formula & space group & theory & result \\
\hline
GaAlS3 & Cc & r2SCAN & unit cell volume 438.0 Å³; number of atoms in the cell 20 \\
Rb2N2F & C2/m & HSE06 & unit cell volume (Z = 2) 222.0 Å³ \\
CsKZrF6 & P312, no. 149 & PBEsol & volume of the unit cell (Z = 1) 206.7 Å³ \\
BaCaSi & Pnma, no. 62 & r2SCAN & unit cell volume 397.0 Å³; number of atoms in the cell 12 \\